Computed values

Within r2SCAN+U, Cs₂PuBr₂Cl₄ (space group I4/mmm, tetragonal) is found to have a unit cell volume (Z = 2) of 641.7 Å³.
Within LDA, LiLaVAs2 (space group Pmmm) is found to have a cell volume V (Z = 1) of 92.25 Å³.
Within HSE06, TiCoNiAl5 (space group I4mm) is found to have a conventional cell volume (Z = 2) of 216.1 Å³.
potassium indium sulfide (KInS₂) (space group Pna2₁, orthorhombic) was studied in r2SCAN, where its unit cell volume equals 457.2 Å³, its number of atoms in the cell equals 16 and its volume per atom equals 28.57 Å³.